Simulation summary

We ran PBEsol on HSE06 bands + SOC on Al2PSb (P-4m2) (remark: doubtful) and found that its 300 K hole mobility along the crystallographic c axis is 432.4 cm² V⁻¹ s⁻¹.